Calculated properties

Re2FeSi (space group Imm2); r²SCAN; crystallographic density D_x 14.70 g/cm3; cohesive energy 6.21 eV per atom; N(E_F) 0.57 per eV per atom
KAuSe2 (space group P4/mbm); r²SCAN+rVV10; number of 3p electrons per potassium atom in filled states 6.0; mean energy of the filled potassium 3p states measured from the valence band edge -13.48 eV; number of 5d electrons per gold atom in filled states 9.2; mean energy of the filled gold 5d states measured from the valence band edge -4.38 eV; number of 4p electrons per selenium atom in filled states 4.7; mean energy of the filled selenium 4p states measured from the valence band edge -2.17 eV